Calculated properties

Compound & Symmetry & Theory & Result \\
\hline
Mg₂Ga₂Al₃ & Cmmm & DFT (r2SCAN) & average Bader volume of Mg 6.3 Å3; average Bader volume of Ga 24.7 Å3; average Bader volume of Al 20.4 Å3 \\
holmium monosulfide (HoS) & Fm3̄m & DFT (r2SCAN) & average Bader volume of Ho 15.8 Å3; average Bader volume of S 25.2 Å3 \\
CaPt2Ge2 & P4/nmm & DFT (r2SCAN) & average Bader volume of Ca 13.6 Å3; average Bader volume of Pt 24.1 Å3; average Bader volume of Ge 16.1 Å3 \\
LaPdGe & P6̄m2 & DFT (r2SCAN) & average Bader volume of La 21.8 Å3; average Bader volume of Pd 23.3 Å3; average Bader volume of Ge 23.0 Å3 \\
AcSi7P10 & P1 & DFT (r2SCAN) & average Bader volume of Ac 26.6 Å3; average Bader volume of Si 8.9 Å3; average Bader volume of P 27.0 Å3 \\
CaRu₆P₄ & P6̄m2 & DFT (r2SCAN) & average Bader volume of Ca 11.5 Å3; average Bader volume of Ru 14.5 Å3; average Bader volume of P 13.6 Å3 \\
C₉H₇IN₂O & P1̄ & r2SCAN+rVV10 & average Bader volume of C 9.5 Å3; average Bader volume of H 5.7 Å3; average Bader volume of O 16.9 Å3; average Bader volume of N 17.1 Å3; average Bader volume of I 47.9 Å3 \\
ilmenite-type manganese metastannate & R3̄ & r2SCAN+U & average Bader volume of Mn 10.4 Å3; average Bader volume of Sn 10.2 Å3; average Bader volume of O 13.3 Å3 \\